First-principles data

Q: What does DFT (r2SCAN) give for CsZnP [P-6m2]?
A: The magnetic moment is 0.00 μB per formula unit.

Q: What does DFT (r2SCAN) give for Nb12NiSi5 [I422]?
A: The magnetic moment is 0.00 μB per formula unit.

Task: estimate the DFT (r2SCAN) result for SnGe9 [I-4].
Answer: magnetic moment 0.00 μB per formula unit

Q: What does DFT (r2SCAN) give for K3AgCd2F9 [P-3m1]?
A: The magnetic moment is 1.00 μB per formula unit.

Task: estimate the DFT (PBEsol) result for AlFeO3 [R3c] (remark: not the ground state).
Answer: magnetic moment 5.00 μB per formula unit

Task: estimate the r2SCAN+U+rVV10 result for V2IClF4 [Pmma] (remark: the magnetic order is undecided).
Answer: magnetic moment 4.0 μB per formula unit

Q: What does DFT (PBEsol) give for Co3Cu5 [R-3m] (remark: the magnetic order is undecided)?
A: The magnetic moment is 1.59 μB per formula unit.

Task: estimate the DFT (r2SCAN) result for MnNbSi2 [P21] (remark: another spin order may be lower).
Answer: magnetic moment 2.14 μB per formula unit

Q: What does r2SCAN+U give for BiCuO2 [Pbca]?
A: The magnetic moment is 0.00 μB per formula unit.

Task: estimate the PBEsol+U result for manganese(II) telluride [R-3m].
Answer: magnetic moment 0.00 μB per formula unit

Task: estimate the DFT (r2SCAN) result for Ca2TiTa2N5 [R3m].
Answer: magnetic moment 0.00 μB per formula unit

Q: What does DFT (r2SCAN) give for La2ScCu3Sb4 [I-42d]?
A: The magnetic moment is 0.00 μB per formula unit.

Q: What does DFT (r2SCAN) give for Li3Ag2Zn4 [P-3m1]?
A: The magnetic moment is 0.00 μB per formula unit.

Q: What does DFT-LDA give for Ti2V3CN4 [P-6m2]?
A: The magnetic moment is 0.00 μB per formula unit.

Task: estimate the DFT (r2SCAN) result for ZrNbCCl [R3m].
Answer: magnetic moment 0.00 μB per formula unit

Task: estimate the r2SCAN+rVV10 result for Co2NbMoS6 [P-3m1] (remark: the magnetic order is undecided).
Answer: magnetic moment 0.04 μB per formula unit